formula; space group; case; theory; remark; result
O4 W1 Zn2; C2/c; Vac_O center, site 8f at 0.15 0.29 0.68, in the growth that favours it most; r2SCAN with HSE06 band edges; -; "formation energy at the VBM for charge state +2 1.01 eV; formation energy at the VBM for charge state +1 1.45 eV; formation energy at the VBM for charge state 0 2.19 eV; formation energy at the VBM for charge state -1 3.27 eV; formation energy at the VBM for charge state -2 4.64 eV"
Ga3 Ni1 Ti2; Pmm2; -; r2SCAN meta-GGA; -; "mean Bader atomic volume of titanium 11.1 Å3; mean Bader atomic volume of nickel 15.1 Å3; mean Bader atomic volume of gallium 16.7 Å3"
TiC(100) contact on ZnP2(001); -; -; r2SCAN+rVV10 with HSE06 band edges; this method failed a lab check: a barrier's change between two metals on one substrate; "n-SBH 0.97 eV; p-SBH 1.15 eV"
Ca1 In2 Zn1; Cmcm; -; r2SCAN meta-GGA; -; "real permittivity ε′ at 633 nm -4.5; Im(ε) at 633 nm 34"
C10H16N2O3Se4; C2/c; -; rVV10; -; "Hill-averaged shear modulus GH 5.39 GPa; Young's modulus (Voigt–Reuss–Hill average) 14.10 GPa; VRH Poisson's ratio 0.307"
CaBe2Ge2-type HoIr2Si2; -; -; r2SCAN meta-GGA; -; "reflectivity at 450 nm 46 %; reflectivity at 550 nm 48 %; reflectivity at 633 nm 53 %; reflectivity at 650 nm 53 %"
Cr7 N32 U1 Zn24; Cm; -; r2SCAN meta-GGA; -; "ρ_calc 5.91 g/cm^3; energy relative to competing phases 33 meV atom⁻¹; cohesive energy Ec 3.69 eV per atom"
thorium tetraboride (ThB4); P4/mbm; (111) facet; r2SCAN+rVV10; -; surface energy σ 2.50 J/m2
B1 H6 K1 N2; P21; holes in the valence band; HSE06+SOC; The holes are so heavy that they may hop rather than move in bands, which the calculation assumes; "peak relaxation-time-normalized power factor at 300 K 14 ×10¹⁰ W/(m K² s); peak relaxation-time-normalized power factor at 600 K 22 ×10¹⁰ W/(m K² s); peak relaxation-time-normalized power factor at 900 K 25 ×10¹⁰ W/(m K² s)"
Ge8 Ni7; P2/m; -; r2SCAN meta-GGA; -; "orbital-resolved DOS at EF for Ni 3d (eV⁻¹ per Ni atom) 0.37; orbital-resolved DOS at EF for Ge 4s (eV⁻¹ per Ge atom) 0.041; orbital-resolved DOS at EF for Ge 4p (eV⁻¹ per Ge atom) 0.23"
LiTlCl2; Cmcm; -; r2SCAN+rVV10; -; heat of formation -1.65 eV per atom
TiMn2Rh; P4/mmm; -; r2SCAN meta-GGA; -; heat of formation -0.43 eV per atom